{"formula": "Pb₂SeS", "sg": "P4/mmm, no. 123", "case": "(1+1) SL", "xc": "DFT (LDA)", "bulk modulus B0 [GPa]": 62}
{"formula": "Ag₂GeTe₂Se", "sg": "Cc, no. 9", "xc": "DFT-r2SCAN", "bulk modulus B0 [GPa]": 28}